Calculated properties

Crystal, Space group, Theory, Result
trigonal C4PbSi4Sn, "P3m1, trigonal", DFT (LDA), unit cell volume (10 atoms) 141.2 Å³
monoclinic Ag2CuO, "C2/m, monoclinic", DFT-PBEsol, unit cell volume 213.4 Å³; number of formula units Z 4